Calculated properties

Cr3RhAs4 (P2/m) by r2SCAN → slope of ln(magnetic moment) vs. ln(volume) 0.88, bulk modulus (K) 115 GPa
Ag2NiF6 (P42/mnm) by r2SCAN+U → slope of ln(magnetic moment) vs. ln(volume) 0.15, bulk modulus (K) 98.0 GPa
HfTi2V (P4/mmm) by r2SCAN → slope of ln(magnetic moment) vs. ln(volume) 1.05, bulk modulus (K) 112 GPa
Cr3FeB2 (Fmm2) by r2SCAN → slope of ln(magnetic moment) vs. ln(volume) 4.81, bulk modulus (K) 249 GPa
GdPtP (P-6m2) by r2SCAN → slope of ln(magnetic moment) vs. ln(volume) 0.07, bulk modulus (K) 128 GPa
Fe2Pd7 (Fmmm) by r2SCAN → slope of ln(magnetic moment) vs. ln(volume) 0.06, bulk modulus (K) 179 GPa
EuGe3 (P63/mmc) by r2SCAN → slope of ln(magnetic moment) vs. ln(volume) 0.03, bulk modulus (K) 48.4 GPa
Zr5FeBi3 (P-62m) by r2SCAN → slope of ln(magnetic moment) vs. ln(volume) 0.84, bulk modulus (K) 106 GPa
Nb4CoRu5 (C2/m) by r2SCAN → slope of ln(magnetic moment) vs. ln(volume) 1.31, bulk modulus (K) 242 GPa
Hf2Ir3Sn2 (R3m) by r2SCAN → slope of ln(magnetic moment) vs. ln(volume) -0.01, bulk modulus (K) 188 GPa
Sc3CoGa3 (C2/m) by r2SCAN → slope of ln(magnetic moment) vs. ln(volume) 2.60, bulk modulus (K) 87.6 GPa
Er2Cr2C3 (C2/m) by r2SCAN (remark: 4f moments left out) → slope of ln(magnetic moment) vs. ln(volume) 4.70, bulk modulus (K) 162 GPa
La3YNi2 (C2/m) by r2SCAN → slope of ln(magnetic moment) vs. ln(volume) 2.69, bulk modulus (K) 33.4 GPa
iron(III) tantalate (P2/c) by r2SCAN+U → slope of ln(magnetic moment) vs. ln(volume) 0.05, bulk modulus (K) 209 GPa
Ti7V6 (R-3m) by r2SCAN → slope of ln(magnetic moment) vs. ln(volume) 6.64, bulk modulus (K) 121 GPa
Mg3NiPt12 (P4/mmm) by r2SCAN → slope of ln(magnetic moment) vs. ln(volume) 2.09, bulk modulus (K) 215 GPa